Calculated properties

Calculations on orthorhombic Ga2 Hf3 Zr1 [No. 42] with r2SCAN yield a distance between nearest gallium atoms of 2.66 Å, a first-neighbor distance r(Hf–Ga) of 2.85 Å and a first-neighbor distance r(Zr–Ga) of 2.86 Å.

With r2SCAN, we obtain for rhombohedral Mg1 O3 Pb1 [No. 161] (for T = 300 K) a percentage ratio of third-order to harmonic forces under classical thermal sampling of 17, a 100 × τ$_{4ph}$⁻¹/τ$_{total}$⁻¹ for heat-carrying modes of 3 and a Wigner coherence term as a percentage of total κ$_L$ of 2.

With r²SCAN+rVV10, we obtain for Ba6AsS4 [Cmcm] a C11 of 70.5 GPa, a C12 of 28.0 GPa, a C13 of 20.3 GPa, a C22 of 56.3 GPa, a C23 of 25.2 GPa and a C33 of 57.9 GPa.

Calculations on Bi3InMo2O12 [C2/c] (at 600 K) with r2SCAN yield a κ$_L$,a of 1.1 W/m-K, a κ$_{lat}$ (b axis) of 0.86 W/m-K and a lattice thermal conductivity along the c axis of 1.3 W/m-K.

Calculations on monoclinic Au8 Bi1 Sn2 [No. 12] with r2SCAN yield an absorption cross section per particle volume (C$_{abs}$/V) for a small sphere immersed in water, 400 to 700 nm of 14 μm²/μm³ and an absorption cross section per particle volume (C$_{abs}$/V) for a small sphere immersed in water, 700 to 1350 nm of 2.7 μm²/μm³.

Calculations on La4Te3S [R-3m] with r²SCAN+rVV10 yield a C11 of 102 GPa, a C12 of 37.1 GPa, a C13 of 55.3 GPa, a C33 of 86.0 GPa, a C44 of 53.6 GPa and a C14 of -27.2 GPa.

With r2SCAN, we obtain for YPt6Sn [P4/mmm] a tin 5p occupation number per atom of 2.5 and a tin 5p band centre (filled states only, Fermi level at zero) of -5.27 eV.

Calculations on cubic Cu1 Fe3 O12 Sr4 [No. 229] with r²SCAN+U yield a maximum on-site magnetic moment of 3.24 μB, a net magnetization of 0.51 T and a magnitude of the spin polarisation of the Fermi-level density of states of 35 %.